Ga₂Te₅ [#87], I replacing Te (ITe), 8h site at (0.19, 0.33, 0) / r2SCAN+rVV10 with HSE06 band edges (remark: further charges may be stable) / transition level below conduction band (+1/0) 0.01 eV
La2ZnTiO6 [P21/c], Zn on La's site / r2SCAN with HSE06 band edges / transition level below conduction band (+1/-1) 4.13 eV
B-Ta2O5 [C2/c], interstitial Fe / HSE06 (remark: further charges may be stable) / transition level below conduction band (+4/+3) 4.48 eV / transition level above valence band (+1/0) 4.40 eV / transition level below conduction band (+1/0) 0.30 eV